Simulation summary

Q: What does DFT-PBEsol give for Sc3Ir2Ni (P4/mmm)?
A: The unit cell volume (6 atoms) is 95.74 Å³.

Task: estimate the PBE+D3 result for LiGaO2 (lithium gallium oxide) (P4/mmm, tetragonal) (remark: doubtful).
Answer: unit cell volume 33.92 Å³ and number of formula units Z 1

Task: estimate the DFT (r2SCAN) result for the Zn-Pb compound ZnPb3 (P63/mmc, hexagonal).
Answer: unit cell volume 221.8 Å³ and number of formula units Z 2

Q: What does DFT (r2SCAN) give for Ti2WC2 (titanium tungsten carbide) (Cm, monoclinic)?
A: The unit cell volume is 115.9 Å³, the number of atoms in the cell is 10 and the volume per atom is 11.59 Å³.

Q: What does OFR2 give for PtCoO2 (platinum cobalt oxide) (R-3m, rhombohedral)?
A: The unit cell volume (hexagonal axes, 12 atoms) is 121.7 Å³.

Q: What does DFT (r2SCAN) give for Y2SnC (yttrium tin carbide) (R-3m, rhombohedral)?
A: The unit cell volume (hexagonal axes, 12 atoms) is 269.6 Å³.

Q: What does DFT (r2SCAN) give for the Ti-Ni-Al compound TiNiAl3 (Cmcm, orthorhombic)?
A: The unit cell volume (20 atoms) is 287.8 Å³ and the volume per atom is 14.39 Å³.

Q: What does DFT (r2SCAN) give for rock salt-derived Mg2NbN3 (C2/m, monoclinic)?
A: The unit cell volume is 249.8 Å³ and the number of atoms in the cell is 24.

Q: What does r2SCAN+U+rVV10 give for Ba2MnI6 (P21/c)?
A: The unit cell volume is 718.4 Å³ and the number of formula units Z is 2.

Q: What does PET-OMAD-S (machine-learned potential) give for CuAu-ordered GaAlN2?
A: The unit cell volume is 43.71 Å³ and the number of formula units Z is 1.

Q: What does DFT (r2SCAN) give for Hf3FeC (hafnium iron carbide) (Cmcm, orthorhombic)?
A: The unit cell volume (20 atoms) is 328.2 Å³ and the volume per atom is 16.41 Å³.

Q: What does r2SCAN+U+rVV10 give for Zn2MnSnO6 (zinc manganese tin oxide) (Imma, orthorhombic)?
A: The unit cell volume (Z = 8) is 904.0 Å³.

Task: estimate the DFT (r2SCAN) result for BaSrGa2Se5 (barium strontium gallium selenide) (C2/c, monoclinic).
Answer: unit cell volume 1153 Å³ and number of formula units Z 4

Q: What does DFT (LDA) give for the Ru-Ag compound RuAg4 (P-1, triclinic) (remark: not the ground state)?
A: The unit cell volume (Z = 1) is 77.81 Å³ and the volume per atom is 15.56 Å³.

Q: What does MACE-MPA-0 (machine-learned potential) give for the Ba-Pd compound Ba4Pd (Pm-3m, cubic)?
A: The unit cell volume is 270.3 Å³ and the number of atoms in the cell is 5.

Task: estimate the r2SCAN+D3(BJ)-ATM result for LaBiSc2O6 (R3).
Answer: unit cell volume (hexagonal axes) 402.6 Å³, number of atoms in the cell 30 and volume per atom 13.42 Å³